## cubic Sr2Ca6Ni (Fm-3m)
DFT-r2SCAN results
imaginary part of the interband dielectric function at 3 eV: 2.9
imaginary part of the interband dielectric function at 5 eV: 1.9

## orthorhombic Ni6IrZn5 (Immm)
DFT-r2SCAN results
imaginary part of the interband dielectric function at 3 eV: 10
imaginary part of the interband dielectric function at 5 eV: 8.7

## RhPd2Bi (P4/mmm)
DFT-r2SCAN results
imaginary part of the interband dielectric function at 0.5 eV: 43
imaginary part of the interband dielectric function at 0.75 eV: 45
imaginary part of the interband dielectric function at 1 eV: 57
imaginary part of the interband dielectric function at 1.25 eV: 50
imaginary part of the interband dielectric function at 1.5 eV: 36
imaginary part of the interband dielectric function at 2 eV: 34

## monoclinic Ag5Zn4Ga2 (C2/m)
DFT-r2SCAN results
imaginary part of the interband dielectric function at 3 eV: 9.3
imaginary part of the interband dielectric function at 5 eV: 3.1

## tetragonal ZrTi2Ga (P4/mmm)
DFT-r2SCAN results
imaginary part of the interband dielectric function at 3 eV: 13
imaginary part of the interband dielectric function at 5 eV: 8.6

## monoclinic Nb4C3N (P2/c)
DFT-r2SCAN results
imaginary part of the interband dielectric function at 0.5 eV: 76
imaginary part of the interband dielectric function at 0.75 eV: 60
imaginary part of the interband dielectric function at 1 eV: 59
imaginary part of the interband dielectric function at 1.25 eV: 44
imaginary part of the interband dielectric function at 1.5 eV: 30
imaginary part of the interband dielectric function at 2 eV: 13

## cubic Y2Pd6Si (Fm-3m)
DFT-r2SCAN results
imaginary part of the interband dielectric function at 3 eV: 10
imaginary part of the interband dielectric function at 5 eV: 6.7

## orthorhombic MgInBi (Pnma)
r2SCAN+rVV10 results
imaginary part of the interband dielectric function at 0.5 eV: 19
imaginary part of the interband dielectric function at 0.75 eV: 22
imaginary part of the interband dielectric function at 1 eV: 61
imaginary part of the interband dielectric function at 1.25 eV: 55
imaginary part of the interband dielectric function at 1.5 eV: 45
imaginary part of the interband dielectric function at 2 eV: 27